DFT results

MgInCr$_4$Se$_8$ (space group F$\bar{4}$3m, cubic) was studied in DFT (r2SCAN), where its magnesium electric field gradient (V$_{zz}$) equals 0.00 ×10²¹ V/m², its indium electric field gradient (V$_{zz}$) equals 0.00 ×10²¹ V/m², its chromium electric field gradient (V$_{zz}$) equals -0.91 ×10²¹ V/m², its Cr-site field-gradient asymmetry parameter equals 0.00, its magnitude of C$_Q$(Cr) equals 3.32 MHz and its highest zero-field quadrupole resonance frequency of the Cr nuclei equals 1.66 MHz.